Simulation summary

P6_3/mcm Hf5Si3(10-11)/I4_1md NbP(101) stack by r2SCAN+rVV10 -> work of separation 3.54 J/m², shortest distance across 2.22 Å, contact potential -1.56 eV
Ru(0001)/PtSi(210) stack by r2SCAN+rVV10 (remark: this method failed its lab check) -> work of separation 3.47 J/m², work of adhesion (at most twice the metal's surface energy) 3.47 J/m², contact angle 86 degrees
Pd(001)/LiTaO3(10−10) stack by r2SCAN+rVV10 (remark: this method failed a lab check: a work of adhesion's change between two substrates) -> work of separation 1.17 J/m², work of adhesion (at most twice the metal's surface energy) 1.17 J/m², contact angle 116 degrees
P6_3/mmc Ti(0001)/C2/c BiVO4(110) stack by r2SCAN+rVV10 (remark: this method failed a lab check: work of separation) -> work of separation 4.45 J/m²
C2/m Al2O3(100) on R-3m LiRhO2(10-14) by r2SCAN+rVV10 -> work of separation 2.75 J/m², shortest distance across 1.89 Å, interface dipole 0.331 eV
P6_3mc ZnO(11-20)/Pnma LaYO3(110) stack by r2SCAN+rVV10 -> work of separation 1.62 J/m², shortest distance across 1.91 Å, interface dipole 1.84 eV
I-42d ZnSiAs2(110)/I-42d MgSiAs2(110) stack by r2SCAN+rVV10 -> work of separation 1.05 J/m², shortest distance across 2.34 Å, interface dipole 0.31 eV
Pm-3m CoAl(100)/Fm-3m NbC(100) stack by r2SCAN+rVV10 -> work of separation 4.36 J/m², shortest distance across 1.91 Å, contact potential 0.555 eV
P4/mmm FePt(101)/P4_2/mnm MgH2(101) stack by r2SCAN+rVV10 (remark: this method failed a lab check: work of separation) -> work of separation 2.08 J/m²
P-4m2 InGaP2(100) [zincblende (110)] on P-3m1 Mg3Sb2(0001) by r2SCAN+rVV10 -> work of separation 1.05 J/m², shortest distance across 2.48 Å, interface dipole 1.35 eV
Fm-3m ScAs(100)/Fm-3m TiN(100) stack, fit 2 by r2SCAN+rVV10 -> work of separation 0.943 J/m², shortest distance across 2.55 Å, contact potential 1.47 eV
Im-3m Na(100) on Fm-3m GdSb(100) by r2SCAN+rVV10 -> work of separation 0.601 J/m², shortest distance across 3.04 Å, contact potential -1.42 eV
Fm-3m Al(111)/Im-3m Fe(110) stack by r2SCAN+rVV10 -> work of separation 3.71 J/m², shortest distance across 2.39 Å, contact potential -0.870 eV
I4/m Hf5Te4(110)/Pmc2_1 AlGaN2(100) [wurtzite (11-20)] stack by r2SCAN+rVV10 (remark: this method failed a lab check: work of separation) -> work of separation 1.43 J/m²
P4_2/mnm CoF2(110)/Pmn2_1 Cu2HgSiS4(110) stack by r2SCAN+rVV10 -> work of separation 0.382 J/m², shortest distance across 2.06 Å, interface dipole 0.167 eV
Pnma CaTiO3(100)/I-42d CuAlS2(110) stack by r2SCAN+rVV10 -> work of separation 1.30 J/m², shortest distance across 1.78 Å, interface dipole -1.61 eV
Pmn21 AgCd2GaS4(010) on R-3m KErS2(0001) by r2SCAN+rVV10 -> work of separation 0.342 J/m², shortest distance across 3.29 Å, interface dipole 2.43 eV
P42/mnm MoO2(001) on Fm-3m TiC(100) by r2SCAN+rVV10 -> work of separation 1.67 J/m², shortest distance across 1.97 Å, contact potential -0.20 eV
I-42d CuInS2(110)/Fd-3m Ge(110) stack by r2SCAN+rVV10 -> work of separation 1.65 J/m², shortest distance across 2.35 Å, interface dipole 0.0496 eV
Fm-3m Ar(110) on C2/c Al2Ge2O7(110), fit 2 by r2SCAN+rVV10 -> work of separation 0.100 J/m², shortest distance across 3.15 Å, interface dipole -0.189 eV
R-3c AlF3(0001) on P63/mmc BaAgSb(0001) by r2SCAN+rVV10 -> work of separation 1.10 J/m², shortest distance across 2.47 Å, interface dipole 4.57 eV
Pm-3n V3Ge(100)/P-42_1m AgYTe2(100) stack by r2SCAN+rVV10 (remark: this method failed a lab check: work of separation) -> work of separation 1.73 J/m²
R-3m YOF(0001) on C2/c YNbO4(22-1) by r2SCAN+rVV10 -> work of separation 1.85 J/m², shortest distance across 2.26 Å, interface dipole -0.35 eV
Ni(111)/Sc2Si2O7(110) stack by r2SCAN+rVV10 (remark: this method failed a lab check: a work of adhesion's change between two substrates) -> work of separation 1.06 J/m², work of adhesion (at most twice the metal's surface energy) 1.06 J/m², contact angle 125 degrees
Au(001)/VN(110) stack by r2SCAN+rVV10 -> work of separation 2.27 J/m², work of adhesion (at most twice the metal's surface energy) 2.27 J/m², spacing 2.25 Å
P-3m1 SrZn2As2(10-11)/I-42d CuGaSe2(101) stack by r2SCAN+rVV10 -> work of separation 0.574 J/m², shortest distance across 2.34 Å, interface dipole -0.687 eV
P6_3/mmc Cr2AlC(0001)/P4/nmm BiOF(001) stack by r2SCAN+rVV10 (remark: this method failed a lab check: work of separation) -> work of separation 1.57 J/m²
R3m BaTiO3(11-20)/P4_2/nmc HfO2(100) stack by r2SCAN+rVV10 -> work of separation 1.73 J/m², shortest distance across 1.92 Å, interface dipole -0.0101 eV
R3m Ga3PO7(11-20)/Fm-3m ScN(100) stack by r2SCAN+rVV10 -> work of separation 1.90 J/m², shortest distance across 1.90 Å, interface dipole 1.90 eV
P21/c Ca3WO6(001) on P42/nmc HfO2(001) by r2SCAN+rVV10 -> work of separation 1.84 J/m², shortest distance across 2.03 Å, interface dipole -2.55 eV
Fd-3m PrMg2(111)/I4/m CsAgO(100) stack by r2SCAN+rVV10 (remark: this method failed a lab check: work of separation) -> work of separation 1.83 J/m²
Fm-3m ScS(100) on P-3m1 Mg3Sb2(10-11) by r2SCAN+rVV10 (remark: this method failed a lab check: work of separation) -> work of separation 0.595 J/m²